First-principles data

## antiperovskite Sr3SnO [Pm-3m], Sr 3d core level, reference: strontium, in space group 225
DFT (r2SCAN) results
Fermi-referenced E_B: 133.82 eV
chemical shift of the core level: -0.38 eV
initial-state component of the XPS chemical shift: -0.82 eV
core-hole screening contribution to the binding energy shift: 0.44 eV